r2SCAN+rVV10 run on MgHgSeS (R3m, no. 160), phosphorus in an interstitial position finished: binding energy for single-P insertion = -2.31 eV, ΔV on adding one P atom = 21.2 Å3, Δμ_tot of the cell upon incorporation of a single P atom = 1 μ_B